DFT results

We ran r2SCAN meta-GGA on monoclinic Sr4Ca3Zn2 intermetallic in C2/m, #12 and found that its B0 is 17 GPa.

When monoclinic MnPtSe4 (manganese platinum selenide) in C2/m, #12 is calculated with rev-vdW-DF2, the B0 is 49 GPa.

When monoclinic Ba2H2Br3Cl in Pm, #6 is calculated with DFT (PBEsol), the B0 is 29 GPa.

When tetragonal SrMnAgP (strontium manganese silver phosphide) in P4/nmm, #129 is calculated with r2SCAN meta-GGA, the B0 is 50 GPa.

When Tl2Ag2TiS4 in P42/mcm is calculated with r²SCAN+rVV10, the B0 is 30 GPa.

We ran r2SCAN meta-GGA on MgPdCuZn in F-43m and found that its B0 is 115 GPa.

We ran r2SCAN meta-GGA on Ti6VGa in Amm2 and found that its B0 is 110 GPa.

When LaYCu2Si2 in P-3m1 is calculated with PET-MAD-S 1.6 (machine-learned potential), the B0 is 82 GPa.

When rutile TiO2 in P42/mnm is calculated with optB88-vdW, the B0 is 219 GPa. Experimentally, it has a bulk modulus of 206 GPa (rutile).

When tetragonal CaYZnIn intermetallic in P4mm, #99 is calculated with r2SCAN meta-GGA, the B0 is 48 GPa.

We ran r2SCAN meta-GGA on RuAu2Al2 in I4/mmm and found that its B0 is 175 GPa.

When monoclinic Fe4Ga4SiGe in C2/m, #12 is calculated with SevenNet-0 (machine-learned potential) (remark: not the ground state), the B0 is 97 GPa.

We ran DFT (PBEsol) on rhombohedral CdTlAsSe in R3m, #160 and found that its B0 is 48 GPa.

We ran r²SCAN+U on monoclinic La2CoSnO6 (lanthanum cobalt tin oxide) in C2/m, #12 and found that its B0 is 151 GPa.

When Ag3SbO4 in P-43n is calculated with MACE-MPA-0 (machine-learned potential), the B0 is 72 GPa.

We ran PET-OMat-S (machine-learned potential) on tetragonal Sc3Co2Zn intermetallic in P4/mmm, #123 and found that its B0 is 97 GPa.